DFT results

DFT (r2SCAN) gives MgNbIrZn [F-43m] an electron effective mass of 0.49 m_e.

DFT (r2SCAN) predicts that rhombohedral La2ZnPdO6 [R-3, no. 148] has an energy above hull of 9 meV/atom, a cohesive energy of 5.46 eV/atom and a density of 7.33 g/cm³.

HSE06 + SOC gives rhombohedral Bi2Se2S [R3m, no. 160] a undoped conductivity over relaxation time (a, 300 K) of 0.00083 ×10¹⁸ per Ω m s, a undoped conductivity over relaxation time (a, 600 K) of 0.12 ×10¹⁸ per Ω m s, a undoped conductivity over relaxation time (a, 900 K) of 0.84 ×10¹⁸ per Ω m s, a undoped conductivity over relaxation time (c, 300 K) of 0.00023 ×10¹⁸ per Ω m s, a undoped conductivity over relaxation time (c, 600 K) of 0.027 ×10¹⁸ per Ω m s and a undoped conductivity over relaxation time (c, 900 K) of 0.18 ×10¹⁸ per Ω m s.

DFT (PBEsol) predicts that orthorhombic Ba2TaNO3 [Cmcm, no. 63] (remark: doubtful: two programs disagree under PBEsol) has a lowest optical phonon at the zone centre (negative if imaginary) of 43.16 cm⁻¹.

r²SCAN+rVV10 predicts that La2PS [P4/mmm] (remark: metallic, and in good metals electrons carry most of the heat) has a bulk over shear modulus of 1.73, a longitudinal sound speed of 5.26 km/s, a transverse sound speed of 3.00 km/s, a mean sound speed of 3.34 km/s, a Debye temperature of 334 K and a minimum lattice thermal conductivity of 0.71 W/(m K).

DFT (r2SCAN) predicts that SnTa2O6 [C2/c] has a vibrational free energy (50 K) of 64 meV/atom, a vibrational free energy (100 K) of 62 meV/atom, a vibrational free energy (200 K) of 52 meV/atom, a vibrational free energy (298 K) of 33 meV/atom, a vibrational free energy (600 K) of -59 meV/atom and a vibrational free energy (1000 K) of -237 meV/atom.

hybrid DFT (HSE06) predicts that hexagonal Ba2InAuAs2 [P-6m2, no. 187] has a density of states within about 0.2 eV of the Fermi level of 0.414 states/eV per atom.

DFT (r2SCAN) predicts that orthorhombic V11Ir [Immm, no. 71] has a mean Bader charge (V) of 0.21 e and a mean Bader charge (Ir) of -2.29 e.

DFT (r2SCAN) predicts that the (100) surface of orthorhombic NaCaSbO4 [Pbcn, no. 60] has a surface energy of 0.98 J/m2.

r²SCAN+rVV10 predicts that tetragonal Pt3Ag5 [P4/mmm, no. 123] (remark: doubtful: it includes the strain energy of another functional's geometry) has an energy relative to the R-3m structure of 46.28 meV/atom.

r²SCAN+rVV10 gives C7H9NO [Pc] a bulk modulus of 13 GPa.

r²SCAN+rVV10 predicts that a BaTe3 (001) (P-42_1m)/InGaAs2 (001) (P-4m2) [zincblende (100)] junction has a work of separation of 0.64 J/m², a shortest distance across of 2.61 Å and an interface dipole of 1.83 eV.

PET-OMAD-S (machine-learned potential) predicts that hexagonal NbMoRuC [P-6m2, no. 187] has a lowest optical phonon at the zone centre (negative if imaginary) of 54.54 cm⁻¹.

DFT (r2SCAN) gives tetragonal SrY4Zn5 [P4/mmm, no. 123] a plasma frequency of 3.51 eV, a rms Fermi velocity of 3.71 ×10⁵ m/s, a resistivity times mean free path of 16.2 ×10⁻¹⁶ Ω m², a lowest plasma frequency of 2.14 eV, a highest plasma frequency of 4.03 eV and a resistivity times mean free path along best axis of 12.6 ×10⁻¹⁶ Ω m².

hybrid DFT (HSE06) predicts that monoclinic TiP2O7 [Pc, no. 7] has a theoretical band gap of 5.38 eV.

r²SCAN + SOC predicts that triclinic C20H28NiS6 [P-1, no. 2] has a valence spin splitting of 0.00 meV, a valence spin splitting coefficient α of 0.00 eV Å, a conduction spin splitting of 0.00 meV and a conduction spin splitting coefficient α of 0.00 eV Å.

DFT (r2SCAN) gives monoclinic Zr2S3 [C2/m, no. 12] a shear modulus of 50 GPa and a Young's modulus of 125 GPa.

r²SCAN with HSE06 band edges predicts that substitutional N on the O site in orthorhombic YBO2Se [Cmc2_1, no. 36] (site 4a at 0 0.03 0.08, in the growth that favours it most) has a formation energy with Fermi level at valence band top (charge 0) of 2.27 eV and a formation energy with Fermi level at valence band top (charge -1) of 2.39 eV.

r²SCAN+rVV10 gives the (0001) surface of rhombohedral Y2Mg2Si2Te [R3m, no. 160] a surface energy of 0.58 J/m2.

DFT (r2SCAN) predicts that orthorhombic Sc4NS2 [Cmmm, no. 65] has an absorption of a small sphere in water (400 to 700 nm) of 28 μm²/μm³ and an absorption of a small sphere in water (700 to 1350 nm) of 8.3 μm²/μm³.

BEEF-vdW gives tetragonal TiNb2Al [P4_2/mmc, no. 131] a volume of 17.3 Å³/atom.

optPBE-vdW predicts that C2BiSbO6 [R3m] (remark: doubtful) has a hole mass (harmonic mean over directions) of 0.650 m_e.

r²SCAN+rVV10 with HSE06 band edges predicts that the MoSSe/W0.25Mo0.75Te2 vdW heterojunction (remark: this method failed a lab check: barrier for holes) has a hole barrier from the lower sheet into the upper of 0.555 eV.

DFT (PBEsol) predicts that GeSi2C2Sn [P3m1] has a lowest optical phonon at the zone centre (negative if imaginary) of 90.33 cm⁻¹.